{"compound": "SrNb₅O₈", "space_group": "P4/m", "method": "r²SCAN", "percent change of axes for 1 percent of volume (a)": 0.38, "percent change of axes for 1 percent of volume (c)": 0.25}
{"compound": "Rh₅Ge₃", "space_group": "Pbam", "method": "r²SCAN", "percent change of axes for 1 percent of volume (a)": 0.43, "percent change of axes for 1 percent of volume (b)": 0.61, "percent change of axes for 1 percent of volume (c)": -0.04}
{"compound": "Gd₂MoO₆", "space_group": "I4₁/acd", "method": "r²SCAN", "percent change of axes for 1 percent of volume (a)": 0.38, "percent change of axes for 1 percent of volume (c)": 0.24}
{"compound": "sudovikovite (PtSe₂)", "method": "r²SCAN+rVV10", "percent change of axes for 1 percent of volume (a)": -0.06, "percent change of axes for 1 percent of volume (c)": 1.12}